uranyl tellurite [No. 57] | r2SCAN+SOC | r2SCAN band gap with spin-orbit coupling 1.94 eV
La4 N4 O1 Sr1 [No. 87] | r2SCAN meta-GGA | net spin moment 0.0 μ_B/atom
Ag1 Cs3 Te1 [No. 176] | DFT (PBEsol) | incompressibility 13 GPa
Ba2 Cr1 O5 [No. 107] | r2SCAN meta-GGA | mean Bader basin volume V<sub>Bader</sub> of Ba 24.0 Å^3 | mean Bader basin volume V<sub>Bader</sub> of Cr 6.7 Å^3 | mean Bader basin volume V<sub>Bader</sub> of O 15.1 Å^3
Cu1 Ni1 Rh1 Sn1 [No. 216] | r2SCAN meta-GGA | R(450 nm) 45 % | R(550 nm) 50 % | R(633 nm) 48 % | R(650 nm) 49 %
ordered Ba<sub>2.5</sub>Sr<sub>0.5</sub>Zn<sub>2</sub> [No. 123] | r2SCAN meta-GGA | spectral width of the indefinite-permittivity range 0.00 eV | avg. Im ε<sub>inter</sub> for λ from 800 to 2500 nm 30
Cu1 Ni1 Si2 Zr1 [No. 119], uniaxial strain ∥ [100]: -1.2% | HSE06 hybrid DFT | V/N 14 Å3/atom
trimanganese silicide [No. 194], 120-degree spin ordering | DFT-LDA | net spin moment 0.0 μ_B/atom
HfZr5Al2 [Pbam] | r2SCAN meta-GGA | position of the reflectivity dip 630 nm | reflectivity at the dip wavelength 53 %
Pu1 S4 Tl4 [No. 12] | r2SCAN+rVV10 | electron effective mass m<sub>e</sub>* along the b direction 4.1 m_e | m<sub>e</sub>* at 13° from the (100) plane normal 5.3 m_e | electron effective mass at 13° from the c axis 24 m_e
O7 S1 Te2 [No. 31], Cl-for-O substitution (Cl<sub>O</sub>), 4b lattice site, (x, y, z) = (0.24, 0.91, 0.87), growth limit where this defect forms most easily | r2SCAN+rVV10 with HSE06 band edges | energy of formation for net charge +1 with the electron chemical potential at the VBM -1.06 eV | energy of formation for net charge 0 with the electron chemical potential at the VBM 2.08 eV | energy of formation for net charge -1 with the electron chemical potential at the VBM 5.25 eV
hexagonal tricobalt nitride | r2SCAN+DMFT at 600 K with a fixed double counting, paramagnetic | DMFT-calculated electronic gap of the paramagnet 0.0 eV
CuC2N3 [Cmcm], +2% uniaxial strain along [001] | rev-vdW-DF2 | electron band mass 0.38 m_e
F2 O1 Sn1 [No. 29] | r2SCAN+SOC | valence-band spin-splitting energy 0.00 meV | spin-orbit-induced spin splitting in the conduction band 0.00 meV
ordered Mg<sub>0.25</sub>Hg<sub>0.75</sub>Te [No. 215], holes | HSE06+SOC | max. power factor/τ (T = 300 K) 5.4 ×10¹⁰ W/(m K² s) | max. power factor/τ (T = 600 K) 15 ×10¹⁰ W/(m K² s) | max. power factor/τ (T = 900 K) 30 ×10¹⁰ W/(m K² s)
Cd1 P1 Sb1 Sn1(11-1) [No. 9], top layer a half layer of Sb, then Sn, Sb and Sn, from the bulk band edges | HSE06 hybrid DFT | E<sub>vac</sub> − E<sub>CBM</sub> 3.9 eV
F6 Fe1 Y1 [No. 148] | r2SCAN+U | critical temperature for antiferromagnetic order 4.7 K | mean-field transition temperature T<sub>MF</sub> 6.0 K | θ<sub>CW</sub> -7.3 K | magnon bandwidth W 0.69 meV | largest spin-wave velocity 0.50 km s⁻¹
ordered Hf<sub>0.5</sub>Zr<sub>0.5</sub>Fe<sub>2</sub> [No. 216] | r2SCAN meta-GGA | elastic constant C<sub>11</sub> 245 GPa | elastic constant C<sub>12</sub> 93.8 GPa | elastic constant C<sub>44</sub> 102 GPa
RbNa2NbO4 [I-42m] | r2SCAN meta-GGA | mass density 3.58 g/cm³ | decomposition energy (negative if stable) 23 meV per atom | E<sub>coh</sub> per atom 4.97 eV/atom
Be2 Mg1 S4 Zn1 [No. 111], (001) in-plane biaxial strain of -1% | r2SCAN meta-GGA | energy relative to the unstrained structure 1.276 meV per atom | average in-plane stress (tensile positive) -1.180 GPa
Cu1 O3 Y1 [No. 57] | r2SCAN meta-GGA | average Y Bader charge 2.28 e | average Cu Bader charge 1.25 e | average O Bader charge -1.18 e
largely disordered Zr<sub>3</sub>Ru/amorphous HfO<sub>2</sub> interface, interfacial oxygen 7 nm⁻² | r2SCAN with HSE06 band edges (remark: a learned potential made the glass; doubtful) | φ<sub>Bp</sub> 4.415 eV
C<sub>26</sub>H<sub>38</sub>CuN<sub>4</sub>O<sub>8</sub> [No. 1] | r2SCAN+rVV10 | elastic constant C<sub>24</sub> 0.1 GPa | elastic constant C<sub>25</sub> -0.3 GPa | elastic constant C<sub>26</sub> -0.6 GPa | elastic constant C<sub>34</sub> 0.1 GPa | elastic constant C<sub>35</sub> 2.8 GPa | elastic constant C<sub>36</sub> -0.7 GPa
PF5 [I4/m] | r2SCAN+rVV10 | average P Bader charge 3.98 e | average F Bader charge -0.80 e
Al4 As2 Li1 Ni1 [No. 166] | r2SCAN meta-GGA | mass density 3.81 g/cm³ | decomposition energy (negative if stable) 17 meV per atom | E<sub>coh</sub> per atom 3.88 eV/atom | DOS at the Fermi level 0.15 per eV per atom
Hg1 Li2 Sn1 Te4 [No. 121] | phonons at Γ and the response to a field (r2SCAN+rVV10) | ε<sub>s</sub> (AMSET input) 12.7 | polar phonon effective energy ħω_eff 11 meV
MnTaVO6 [P-31c] | r2SCAN+U | conduction-band density-of-states effective mass 12 m_e | N<sub>c</sub> at 300 K 9.9e+20 cm⁻³ | gap to the next-higher conduction band in the same spin channel 0.05 eV | hole effective mass m<sub>p</sub>* 3.2 m_e | density of states effective mass of holes 9.6 m_e | valence-band effective DOS at 300 K 7.5e+20 cm⁻³
As2 Bi4 Se3 Te1 [No. 8] | MACE-MPA-0 (machine-learned potential) | VRH shear modulus G 12.80 GPa | Young's modulus (Voigt–Reuss–Hill average) 32.63 GPa | Poisson's ratio (Voigt–Reuss–Hill average) 0.274 | longitudinal wave speed c<sub>L</sub> in a polycrystal 2.353 km s⁻¹ | speed of sound (shear waves, polycrystal) 1.312 km s⁻¹ | Debye temperature from elastic wave velocities 139.8 K
Ac2MnSbS6 [P21/c] | r2SCAN meta-GGA | computed bandgap 0.0 eV
ordered ZnS<sub>0.8</sub>Te<sub>0.2</sub> [No. 160], at p = 4.5 GPa | Stillinger-Weber (force field) | lowest optical phonon frequency at Γ (imaginary shown as negative) 51.85 cm-1
B2 Be1 H6 [No. 72] | r2SCAN+rVV10 | beryllium electric field gradient (V<sub>zz</sub>) -0.68 ×10²¹ V/m² | EFG asymmetry parameter η at the Be site 0.14 | absolute value of the nuclear quadrupole coupling constant of beryllium 0.874 MHz | highest zero-field quadrupole resonance frequency of the Be nuclei 0.438 MHz | boron electric field gradient (V<sub>zz</sub>) 0.70 ×10²¹ V/m² | EFG asymmetry parameter η at the B site 1
Nb1 O24 P6 V3 [No. 1] | r2SCAN+U | elastic constant C<sub>11</sub> 136 GPa | elastic constant C<sub>12</sub> 11.8 GPa | elastic constant C<sub>13</sub> 47.2 GPa | elastic constant C<sub>22</sub> 129 GPa | elastic constant C<sub>23</sub> 42.9 GPa | elastic constant C<sub>33</sub> 69.7 GPa